r2SCAN run on GaPtCu2 [No. 123] finished: avg. Bader vol. (Cu) = 11.2 Å3, avg. Bader vol. (Pt) = 18.6 Å3, avg. Bader vol. (Ga) = 11.6 Å3